Within DFT (r2SCAN), Ga$_3$Ni$_5$Ge$_2$ (space group #63) is found to have an electrons per atom (filled shells, Ni 3d) of 8.9, a band centre from the Fermi level (filled shells, Ni 3d) of -2.28 eV, an electrons per atom (filled shells, Ga 4s) of 1.1, a band centre from the Fermi level (filled shells, Ga 4s) of -7.27 eV, an electrons per atom (filled shells, Ga 4p) of 2.3 and a band centre from the Fermi level (filled shells, Ga 4p) of -4.49 eV.
Within DFT (r2SCAN), Bi$_4$Zr$_7$ (space group #12) is found to have an electrons per atom (filled shells, Zr 4d) of 3.2, a band centre from the Fermi level (filled shells, Zr 4d) of -1.57 eV, an electrons per atom (filled shells, Bi 6s) of 1.6, a band centre from the Fermi level (filled shells, Bi 6s) of -11.63 eV, an electrons per atom (filled shells, Bi 6p) of 3.6 and a band centre from the Fermi level (filled shells, Bi 6p) of -3.37 eV.
Within DFT (r2SCAN), Zr$_2$SiAs$_3$ (space group #115) is found to have an electrons per atom (filled shells, Zr 4d) of 3.1, a band centre from the Fermi level (filled shells, Zr 4d) of -2.66 eV, an electrons per atom (filled shells, Si 3p) of 2.7, an electrons per atom (filled shells, As 4s) of 1.6, a band centre from the Fermi level (filled shells, As 4s) of -11.01 eV and an electrons per atom (filled shells, As 4p) of 3.6.
Within r²SCAN+rVV10, C$_{10}$H$_{16}$CdN$_6$NiO$_2$ (space group #15) is found to have an electrons per atom (filled shells, Cd 4d) of 10, a band centre from the valence band top (filled shells, Cd 4d) of -6.32 eV, an electrons per atom (filled shells, Ni 3d) of 8.6, a band centre from the valence band top (filled shells, Ni 3d) of -1.26 eV, an electrons per atom (filled shells, C 2p) of 2.7 and a band centre from the valence band top (filled shells, C 2p) of -4.56 eV.
SiO2 (space group C2/c) was studied in DFT (r2SCAN), where its electrons per atom (filled shells, Si 3p) equals 0.9, its band centre from the valence band top (filled shells, Si 3p) equals -4.64 eV, its electrons per atom (filled shells, O 2p) equals 5.2 and its band centre from the valence band top (filled shells, O 2p) equals -2.76 eV.
Within DFT (r2SCAN), Ti$_2$HfGe (space group #63) is found to have an electrons per atom (filled shells, Ge 4p) of 3.2 and a band centre from the Fermi level (filled shells, Ge 4p) of -2.94 eV.
(NH$_4$)$_2$Co(H$_2$P$_2$O$_7$)$_2$·2H$_2$O (space group #2) was studied in r²SCAN+U+rVV10, where its electrons per atom (filled shells, P 3p) equals 1.1, its band centre from the valence band top (filled shells, P 3p) equals -6.39 eV, its electrons per atom (filled shells, O 2p) equals 5.0 and its band centre from the valence band top (filled shells, O 2p) equals -4.06 eV.
SnNi$_3$S$_4$ (space group #5) was studied in DFT (r2SCAN), where its electrons per atom (filled shells, Ni 3d) equals 8.7, its band centre from the Fermi level (filled shells, Ni 3d) equals -2.14 eV, its electrons per atom (filled shells, Sn 5s) equals 1.3, its band centre from the Fermi level (filled shells, Sn 5s) equals -8.53 eV, its electrons per atom (filled shells, Sn 5p) equals 2.0 and its electrons per atom (filled shells, S 3p) equals 4.7.
Within r²SCAN+rVV10, Np$_3$URb$_4$S$_8$ (space group #166) is found to have an electrons per atom (filled shells, Np 5f) of 4.2, a band centre from the Fermi level (filled shells, Np 5f) of -1.23 eV, an electrons per atom (filled shells, S 3p) of 4.8 and a band centre from the Fermi level (filled shells, S 3p) of -3.86 eV.
Within DFT (r2SCAN), Al$_3$Sc$_3$C (space group #227) is found to have an electrons per atom (filled shells, Sc 3d) of 1.8, a band centre from the Fermi level (filled shells, Sc 3d) of -2.05 eV, an electrons per atom (filled shells, Al 3p) of 2.4, an electrons per atom (filled shells, C 2p) of 3.5 and a band centre from the Fermi level (filled shells, C 2p) of -2.50 eV.
U$_2$PbSrO$_8$ (space group #166) was studied in DFT (r2SCAN), where its electrons per atom (filled shells, Pb 6s) equals 1.9, its band centre from the valence band top (filled shells, Pb 6s) equals -4.91 eV, its electrons per atom (filled shells, Pb 6p) equals 0.8, its band centre from the valence band top (filled shells, Pb 6p) equals -3.52 eV, its electrons per atom (filled shells, U 6d) equals 1.6 and its band centre from the valence band top (filled shells, U 6d) equals -3.57 eV.
Within DFT (r2SCAN), Zn$_2$Pd$_4$ScY (space group #166) is found to have an electrons per atom (filled shells, Y 4d) of 2.1, a band centre from the Fermi level (filled shells, Y 4d) of -2.64 eV, an electrons per atom (filled shells, Sc 3d) of 1.8, a band centre from the Fermi level (filled shells, Sc 3d) of -2.84 eV, an electrons per atom (filled shells, Pd 4d) of 9.4 and a band centre from the Fermi level (filled shells, Pd 4d) of -3.39 eV.